Computed values

Ge2Sb2Te5 (space group Cm, #8) / r2SCAN meta-GGA / unit-cell volume (18 atoms) 572.5 Å³
Sc2HfCu (space group P4/mmm) / vdW-DF-cx / unit-cell volume 77.66 Å³ / number of formula units Z 1
LiBiS2 (space group Pnma) / r2SCAN+rVV10 / unit-cell volume (16 atoms) 346.6 Å³
O6Pr6S7Ti2 (space group P2_1/m, #11) / r2SCAN meta-GGA / unit-cell volume (42 atoms) 784.6 Å³